First-principles data

Q: What does DFT (r2SCAN) give for LaIrAl₁₁ in C2/m, monoclinic?
A: The bulk modulus K is 98 GPa.